| crystal | space group | method | result |
|---|---|---|---|
| BaCa2RhO5 | Immm | r2SCAN | mean on site force constant (Ba) 87 N/m; mean on site force constant (Ca) 131 N/m; mean on site force constant (Rh) 559 N/m; mean on site force constant (O) 159 N/m |
| vacancy-ordered double perovskite Cs2ZrCl6 | - | r2SCAN+rVV10 | mean on site force constant (Cs) 27 N/m; mean on site force constant (Zr) 243 N/m; mean on site force constant (Cl) 71 N/m |
| La2AgS4 | P21/c | r2SCAN | mean on site force constant (Ag) 72 N/m; mean on site force constant (La) 108 N/m; mean on site force constant (S) 106 N/m |
| Y5Al3C4 | P4/mbm | r2SCAN | mean on site force constant (Y) 162 N/m; mean on site force constant (Al) 140 N/m; mean on site force constant (C) 154 N/m |
| CaZn2(O2)(PO4)2 | C2/c | r2SCAN | mean on site force constant (Ca) 122 N/m; mean on site force constant (Zn) 188 N/m; mean on site force constant (P) 1023 N/m; mean on site force constant (O) 361 N/m |
| CaPtIn2 | Cmcm | r2SCAN | mean on site force constant (Ca) 60 N/m; mean on site force constant (Pt) 110 N/m; mean on site force constant (In) 94 N/m |
| G-type La2Si2O7 | - | r2SCAN | mean on site force constant (La) 186 N/m; mean on site force constant (Si) 757 N/m; mean on site force constant (O) 284 N/m |
| ZnTe6O13 | R-3 | r2SCAN | mean on site force constant (Zn) 103 N/m; mean on site force constant (Te) 392 N/m; mean on site force constant (O) 193 N/m |
| Rh2Al9 | P21/c | r2SCAN | mean on site force constant (Rh) 226 N/m; mean on site force constant (Al) 108 N/m |
| LiBiF6 | R-3 | r2SCAN | mean on site force constant (Li) 44 N/m; mean on site force constant (Bi) 660 N/m; mean on site force constant (F) 129 N/m |
| Na2S·5H2O | Cmcm | r2SCAN+rVV10 | mean on site force constant (Na) 62 N/m; mean on site force constant (O) 526 N/m; mean on site force constant (H) 251 N/m; mean on site force constant (S) 73 N/m |
| Sn2O(C4O4)·H2O | C2/m | r2SCAN+rVV10 | mean on site force constant (Sn) 151 N/m; mean on site force constant (H) 229 N/m; mean on site force constant (C) 776 N/m; mean on site force constant (O) 370 N/m |
| MgHg2CdTe4 | I-42m | r2SCAN+rVV10 | mean on site force constant (Mg) 80 N/m; mean on site force constant (Hg) 62 N/m; mean on site force constant (Cd) 76 N/m; mean on site force constant (Te) 101 N/m |
| Ni2PtS6 | C2/m | r2SCAN+rVV10 | mean on site force constant (Ni) 269 N/m; mean on site force constant (Pt) 359 N/m; mean on site force constant (S) 158 N/m |
| Sc5Sb3S | P63/mcm | r2SCAN | mean on site force constant (Sc) 99 N/m; mean on site force constant (Sb) 118 N/m; mean on site force constant (S) 139 N/m |
| β-Bi2O3 | - | r2SCAN | mean on site force constant (Bi) 224 N/m; mean on site force constant (O) 143 N/m |
| LaTa(PO4)2(SO4) | Cc | r2SCAN | mean on site force constant (La) 234 N/m; mean on site force constant (Ta) 572 N/m; mean on site force constant (P) 1005 N/m; mean on site force constant (S) 1248 N/m; mean on site force constant (O) 358 N/m |